DFT results

FeMo3O6 (space group Iba2) was studied in r²SCAN+U (remark: the magnetic order is undecided), where its magnetic moment equals 0.00 μB/atom.
Within r2SCAN meta-GGA, CuFeS2 (space group I-42d) is found to have a magnetic moment of 0.00 μB/atom.
HfVBi (space group I4/mmm) was studied in r2SCAN meta-GGA, where its magnetic moment equals 0.27 μB/atom.
Within r²SCAN+rVV10, FeIn2Te3Se (space group P1) is found to have a magnetic moment of 0.00 μB/atom.
Within r2SCAN meta-GGA, Fe3Al2Sn (space group P-3m1) is found to have a magnetic moment of 0.99 μB/atom.
Within r2SCAN meta-GGA, Cr5NiIr6 (space group Immm) is found to have a magnetic moment of 0.00 μB/atom.
LaCo2Zn5 (space group Immm) was studied in r2SCAN meta-GGA, where its magnetic moment equals 0.00 μB/atom.
Within r2SCAN meta-GGA, HfPt4Zn3 (space group Pmma) is found to have a magnetic moment of 0.00 μB/atom.